Hf6IrSb2 in P-62m, #189; DFT-r2SCAN; E_above_hull: 0.0 meV atom⁻¹; E_coh: 6.27 eV per atom; total DOS at the Fermi energy: 0.50 per eV per atom; unrenormalized Sommerfeld coefficient γ_0: 10.53 mJ/(mol K²); mass density: 13.19 g/cm³; formation energy with SOC: -0.674 eV per atom
magnesium thioaluminate (MgAl2S4) in Cmcm, #63; a learned potential, quasi-harmonic to first order, at constant pressure, without any electrons' part, on a structure that the potential relaxed and DFT didn't; heat capacity at constant pressure at 300 K by a learned potential: 147.7 J/(mol K)
W4RuIr3 in Fmm2, #42; PBEsol+DMFT; Sommerfeld constant: 14.624 mJ/(mol K²)
half-Heusler LuNiSb in F-43m, at 8 GPa; DFT-PBEsol; minimum optical phonon frequency ω_min at the Γ point (imaginary modes negative): 179.4 cm-1; orientation-averaged linear thermal expansion coefficient α_L(300 K): 7.596 ppm/°C; overall Grueneisen parameter (T = 300 K): 1.529; Cp (300 K): 71.55 J/(mol K); standard entropy at 298.15 K: 99.75 J/(mol K)